r2SCAN, with HSE06's ε∞ predicts that GaMo4Se4S4 (space group F-43m) has a maximum phonon frequency ω_max at Γ (with NAC) of 455 1/cm and a highest principal index of refraction of 3.14.